C₁₃H₁₅N₂O₅PS [P-1] was studied in r2SCAN+rVV10, where its EFG tensor eigenvalue V_zz for P equals -3.94 ×10²¹ V/m², its asymmetry parameter of the electric field gradient at P equals 0.59, its EFG tensor eigenvalue V_zz for S equals 17.2 ×10²¹ V/m², its asymmetry parameter of the electric field gradient at S equals 0.07, its magnitude of e²qQ/h at the S site equals 28.9 MHz and its highest-frequency S NQR line equals 14.5 MHz.

Pu₂CrLi₃S₆ [C2/m] was studied in DFT (r2SCAN), where its average Bader volume of Li equals 3.9 Å3, its average Bader volume of Cr equals 10.3 Å3, its average Bader volume of Pu equals 19.9 Å3 and its average Bader volume of S equals 29.3 Å3.

Within r2SCAN + SOC, Rb2SrSnO4 [I-4] is found to have a valence-band spin-splitting energy of 14 meV and a magnitude of the conduction-band spin splitting of 0.00 meV.

Within DFT (r2SCAN), Cu₃GeS₄ [I-42m] is found to have a Bader partial charge averaged over Cu sites of 0.59 e, a Bader partial charge averaged over Ge sites of 1.33 e and a Bader partial charge averaged over S sites of -0.78 e.

Y5Ga2Te [I4/mcm] was studied in DFT (r2SCAN), where its crystal density equals 5.56 g/cc.

Within DFT (r2SCAN), NbTi₅(010) surface [Amm2] (9.8 Å thick) is found to have a nearest-neighbor distance averaged over all atoms of 2.702 Å, a slab thickness between the outermost nuclei of 8.078 Å and a shortest nearest-neighbor distance of 2.555 Å.

VRb₂I₄Br₂ [C2/m] was studied in r2SCAN+U+rVV10 shifted to the HSE06 gap, where its calculated excess of the optical onset over the energy gap equals 0.05 eV, its direct optical absorption onset E_onset at 10 μm⁻¹ equals 1.39 eV and its η_max of an ideal 0.5 μm thick solar cell (direct transitions only) equals 30.3 %.

Within r2SCAN+rVV10, CdRu₂Ta [Fm-3m] is found to have a total magnetic moment per atom of 0.00 μB per atom.

V₂Zn₂BaO₈ [R-3] was studied in r2SCAN shifted to the HSE06 gap, where its n_o(589 nm) equals 2.08 and its real part of the refractive index for E ∥ c at 589 nm equals 2.11.

GeTe₂F₁₂ [Pnnm] (300 K) was studied in r2SCAN+rVV10, where its κ_L ∥ a (within one 100 nm grain) equals 0.45 W/mK, its lattice contribution to the thermal conductivity along b within one grain of size 100 nm equals 0.77 W/mK and its grain-interior phonon thermal conductivity parallel to c at 100 nm grain size equals 0.82 W/mK.

Within DFT (r2SCAN), trigonal sodium uranyl tricarbonate is found to have a hole effective mass in the ab plane of 44 m0.

Within r2SCAN+rVV10 shifted to the HSE06 gap, C₁₀H₉NO₃S [P-1] is found to have a n(0) of 1.75, an optical permittivity ε_opt of 3.07, a real part of the complex refractive index at 589 nm of 1.79, a long-wavelength Δn of 0.313, a birefringence at a wavelength of 589 nm of 0.352 and an Abbe value of 24.